When amorphous Ni50B30W20 is calculated with r²SCAN (remark: a learned potential made the glass), the harmonic vibrational heat capacity per unit mass at 100 K is 0.155 J/(g K), the harmonic vibrational heat capacity per unit mass at 150 K is 0.215 J/(g K), the harmonic vibrational heat capacity per unit mass at 200 K is 0.255 J/(g K), the harmonic vibrational heat capacity per unit mass at 250 K is 0.282 J/(g K), the harmonic vibrational heat capacity per unit mass at 300 K is 0.300 J/(g K) and the harmonic vibrational heat capacity per unit mass at 400 K is 0.322 J/(g K). We ran r2SCAN+rVV10 on amorphous Zr48Ta42Hf10 oxide (remark: a learned potential made the glass) and found that its harmonic vibrational heat capacity per unit mass at 100 K is 0.140 J/(g K), its harmonic vibrational heat capacity per unit mass at 150 K is 0.213 J/(g K), its harmonic vibrational heat capacity per unit mass at 200 K is 0.271 J/(g K), its harmonic vibrational heat capacity per unit mass at 250 K is 0.314 J/(g K), its harmonic vibrational heat capacity per unit mass at 300 K is 0.346 J/(g K) and its harmonic vibrational heat capacity per unit mass at 400 K is 0.387 J/(g K). When a-Si<sub>0.63</sub>B<sub>0.25</sub>Zn<sub>0.12</sub>O<sub>1.75</sub> is calculated with r2SCAN+rVV10 (remark: a learned potential made the glass; the cells have voids), the harmonic vibrational heat capacity per unit mass at 500 K is 0.941 J/(g K) and the harmonic vibrational heat capacity per unit mass at 600 K is 1.01 J/(g K). When amorphous Si52Al28B20 oxide is calculated with r2SCAN+rVV10 (remark: a learned potential made the glass), the harmonic vibrational heat capacity per unit mass at 100 K is 0.270 J/(g K), the harmonic vibrational heat capacity per unit mass at 150 K is 0.428 J/(g K), the harmonic vibrational heat capacity per unit mass at 200 K is 0.563 J/(g K), the harmonic vibrational heat capacity per unit mass at 250 K is 0.677 J/(g K), the harmonic vibrational heat capacity per unit mass at 300 K is 0.773 J/(g K) and the harmonic vibrational heat capacity per unit mass at 400 K is 0.919 J/(g K). When amorphous Sn66Mg25Si9 oxide is calculated with r2SCAN+rVV10 (remark: a learned potential made the glass), the harmonic vibrational heat capacity per unit mass at 500 K is 0.525 J/(g K) and the harmonic vibrational heat capacity per unit mass at 600 K is 0.545 J/(g K). We ran r2SCAN+rVV10 on a-Se<sub>0.67</sub>As<sub>0.18</sub>Ge<sub>0.15</sub> (remark: a learned potential made the glass) and found that its harmonic vibrational heat capacity per unit mass at 500 K is 0.316 J/(g K) and its harmonic vibrational heat capacity per unit mass at 600 K is 0.318 J/(g K). When amorphous Co<sub>0.6</sub>Fe<sub>0.29</sub>Nb<sub>0.11</sub> alloy is calculated with r²SCAN (remark: a learned potential made the glass; some cells are partly ordered), the harmonic vibrational heat capacity per unit mass at 100 K is 0.224 J/(g K), the harmonic vibrational heat capacity per unit mass at 150 K is 0.301 J/(g K), the harmonic vibrational heat capacity per unit mass at 200 K is 0.339 J/(g K), the harmonic vibrational heat capacity per unit mass at 250 K is 0.360 J/(g K), the harmonic vibrational heat capacity per unit mass at 300 K is 0.372 J/(g K) and the harmonic vibrational heat capacity per unit mass at 400 K is 0.385 J/(g K). When amorphous Fe<sub>0.73</sub>Co<sub>0.16</sub>B<sub>0.11</sub> alloy is calculated with r²SCAN (remark: a learned potential made the glass), the harmonic vibrational heat capacity per unit mass at 100 K is 0.235 J/(g K), the harmonic vibrational heat capacity per unit mass at 150 K is 0.328 J/(g K), the harmonic vibrational heat capacity per unit mass at 200 K is 0.381 J/(g K), the harmonic vibrational heat capacity per unit mass at 250 K is 0.412 J/(g K), the harmonic vibrational heat capacity per unit mass at 300 K is 0.431 J/(g K) and the harmonic vibrational heat capacity per unit mass at 400 K is 0.454 J/(g K). We ran r2SCAN+rVV10 on a-Te<sub>0.38</sub>Si<sub>0.29</sub>Se<sub>0.19</sub>In<sub>0.14</sub> (remark: a learned potential made the glass) and found that its harmonic vibrational heat capacity per unit mass at 100 K is 0.187 J/(g K), its harmonic vibrational heat capacity per unit mass at 150 K is 0.221 J/(g K), its harmonic vibrational heat capacity per unit mass at 200 K is 0.242 J/(g K), its harmonic vibrational heat capacity per unit mass at 250 K is 0.254 J/(g K), its harmonic vibrational heat capacity per unit mass at 300 K is 0.262 J/(g K) and its harmonic vibrational heat capacity per unit mass at 400 K is 0.271 J/(g K). We ran r2SCAN+rVV10 on a-As<sub>0.36</sub>S<sub>0.36</sub>Ga<sub>0.28</sub> (remark: a learned potential made the glass) and found that its harmonic vibrational heat capacity per unit mass at 100 K is 0.243 J/(g K), its harmonic vibrational heat capacity per unit mass at 150 K is 0.316 J/(g K), its harmonic vibrational heat capacity per unit mass at 200 K is 0.356 J/(g K), its harmonic vibrational heat capacity per unit mass at 250 K is 0.379 J/(g K), its harmonic vibrational heat capacity per unit mass at 300 K is 0.393 J/(g K) and its harmonic vibrational heat capacity per unit mass at 400 K is 0.408 J/(g K). When a-Hf<sub>0.6</sub>La<sub>0.3</sub>Si<sub>0.1</sub>O<sub>1.85</sub> is calculated with r2SCAN+rVV10 (remark: a learned potential made the glass), the harmonic vibrational heat capacity per unit mass at 100 K is 0.135 J/(g K), the harmonic vibrational heat capacity per unit mass at 150 K is 0.195 J/(g K), the harmonic vibrational heat capacity per unit mass at 200 K is 0.241 J/(g K), the harmonic vibrational heat capacity per unit mass at 250 K is 0.275 J/(g K), the harmonic vibrational heat capacity per unit mass at 300 K is 0.300 J/(g K) and the harmonic vibrational heat capacity per unit mass at 400 K is 0.332 J/(g K). When a-Nb<sub>0.51</sub>Ta<sub>0.49</sub>O<sub>x</sub> is calculated with r2SCAN+rVV10 (remark: a learned potential made the glass), the harmonic vibrational heat capacity per unit mass at 100 K is 0.155 J/(g K), the harmonic vibrational heat capacity per unit mass at 150 K is 0.231 J/(g K), the harmonic vibrational heat capacity per unit mass at 200 K is 0.289 J/(g K), the harmonic vibrational heat capacity per unit mass at 250 K is 0.333 J/(g K), the harmonic vibrational heat capacity per unit mass at 300 K is 0.366 J/(g K) and the harmonic vibrational heat capacity per unit mass at 400 K is 0.410 J/(g K). We ran r2SCAN+rVV10 on amorphous Si50B35P15 oxide (remark: a learned potential made the glass) and found that its harmonic vibrational heat capacity per unit mass at 100 K is 0.279 J/(g K), its harmonic vibrational heat capacity per unit mass at 150 K is 0.428 J/(g K), its harmonic vibrational heat capacity per unit mass at 200 K is 0.557 J/(g K), its harmonic vibrational heat capacity per unit mass at 250 K is 0.669 J/(g K), its harmonic vibrational heat capacity per unit mass at 300 K is 0.766 J/(g K) and its harmonic vibrational heat capacity per unit mass at 400 K is 0.919 J/(g K).